[PBEsol+SOC] U2Ti in P6/mmm: relative increase in electrical resistivity with temperature at 300 K = 0.35 % per K, electrical resistivity at 77 K = 13 μΩ cm, 300 K resistivity of a 8 nm line along the most conductive of the three axes = 68 μΩ cm, 300 K current-weighted mean free path of conduction electrons = 2.0 nm, Drude relaxation time at 300 K = 6.7 fs, electronic thermal conductivity LσT at 300 K (Wiedemann–Franz) = 11 W/mK